Simulation summary

At the optB88-vdW level, Ru2PtNi (space group P3m1, trigonal) shows a conventional cell volume (Z = 1) of 55.06 Å³.
According to r2SCAN meta-GGA, strontium iron niobate (space group P4/mmm, tetragonal) has a cell volume V of 126.6 Å³, a number of formula units Z of 1 and a volume per atom of 12.66 Å³.
At the r2SCAN meta-GGA level, Mg2B2O (space group R-3m, rhombohedral) shows a cell volume (hexagonal axes) of 143.4 Å³, a number of atoms in the cell of 15 and a volume per atom of 9.560 Å³.
At the r2SCAN meta-GGA level, strontium iodide (space group P42/mnm, tetragonal) shows a unit cell volume of 295.3 Å³ and a number of formula units Z of 2.